Ag2ScF5 [Immm] by PET-OMAD-S (machine-learned potential) -> cell volume 227.8 Å³, number of atoms in the cell 16
trigonal Hf2 Mg1 Pd3 [#164] by DFT-r2SCAN -> cell volume 210.5 Å³, number of formula units Z 2
trigonal Al1 La3 Zn2 [#164] by DFT-r2SCAN -> cell volume 323.4 Å³, number of atoms in the cell 12, volume per atom 26.95 Å³
orthorhombic Cu5 Sr2 Zn5 [#47] by DFT-r2SCAN -> cell volume (Z = 1) 203.4 Å³
Li2O [Pnma] by DFT-HSE06 -> cell volume (Z = 4) 90.45 Å³
cubic In2 Ni1 Sn1 [#225] by DFT-PBE -> cell volume 351.0 Å³, number of formula units Z 4
trigonal Mo2 Se3 Te1 [#164] by PBE+D3(BJ) -> cell volume 249.3 Å³, number of formula units Z 2, volume per atom 20.78 Å³
triclinic Hf3 S4 Se2 [#2] by r2SCAN+D3(BJ) -> cell volume 209.6 Å³, number of atoms in the cell 9